Simulation summary

compound & space group & system & theory & distance from silicon to the furthest atom in its first coordination sphere [angstrom] & (V − V$_{0}$)/V$_{0}$ [%] \\
\hline
GeSi$_{7}$ & Amm2 & at 1.5 GPa & DFT (PBEsol) & 2.377 & -1.583 \\